Calculations on Sr3MnSnO7 (I4mm) with r²SCAN+U (remark: has imaginary modes; without LO-TO splitting) yield a top zone-centre optical mode of 830 cm-1.